At the r2SCAN with independent particles and G0W0's gap, at long wavelengths level, Sn27O52 (space group P2/m) (gap: G0W0, wavelength: 589, thickness: 500) shows an index of refraction n(λ → ∞) at the independent-particle level of 1.91 and an independent-particle birefringence Δn in the long-wavelength limit of 0.116. According to r2SCAN with independent particles and r2SCANh's gap, at long wavelengths, ReZn16P7N24 (space group Pm) (gap: own, wavelength: 589, thickness: 500) has an index of refraction n(λ → ∞) at the independent-particle level of 2.26 and an independent-particle birefringence Δn in the long-wavelength limit of 0.036.